DFT results

DyCuPb in P4/nmm by PBEsol -> cell volume 148.4 Å³, number of atoms in the cell 6
MgGaAsS in R3m by r2SCAN -> unit-cell volume (hexagonal axes) 275.4 Å³, number of formula units Z 3
SrTi2SnO6 in Fm-3m by r2SCAN -> unit cell volume 478.8 Å³, number of formula units Z 4, volume per atom 11.97 Å³
SrMg2O3 in P2_1/m by r2SCAN -> volume of the unit cell (72 atoms) 947.5 Å³, volume per atom 13.16 Å³
Y3Co8Ni in R-3m by r2SCAN -> volume of the conventional unit cell (hexagonal axes, Z = 3) 529.2 Å³
InGaS2 in Pmn2_1 by PET-OMAD-S (machine-learned potential) -> unit-cell volume (8 atoms) 170.9 Å³, volume per atom 21.36 Å³
MgInGa4S8 in F-43m by CHGNet 0.3.0 (machine-learned potential) -> volume of the unit cell (56 atoms) 1157 Å³, volume per atom 20.66 Å³
GaP by r2SCAN+D3(BJ)-ATM -> conventional cell volume 160.3 Å³, number of formula units Z 4
Ga4P3As in P-43m by GFN1-xTB (tight binding) -> cell volume V 182.8 Å³, number of atoms in the cell 8
LuMnAl in Imma by MACE-MPA-0 (machine-learned potential) -> unit cell volume (12 atoms) 218.3 Å³, volume per atom 18.19 Å³
NaTl2InBr6 in R-3 by r2SCAN+rVV10 -> volume of the conventional unit cell (hexagonal axes) 945.9 Å³, number of formula units Z 3, volume per atom 31.53 Å³
α-PrB3O6 by r2SCAN -> volume of the conventional unit cell (Z = 4) 412.8 Å³
Zr2Al in Amm2 by PET-OMat-S (machine-learned potential) -> volume of the unit cell (Z = 4) 253.5 Å³
Sr2LiAgIn4Pb2 in Amm2 by r2SCAN+SOC -> cell volume 550.0 Å³, number of atoms in the cell 20
Fe2V4O13 in P-1 by PBEsol -> cell volume (Z = 1) 356.2 Å³, volume per atom 18.75 Å³
rock-salt BaTe in Fm-3m by r2SCAN+rVV10 -> cell volume 345.4 Å³, number of formula units Z 4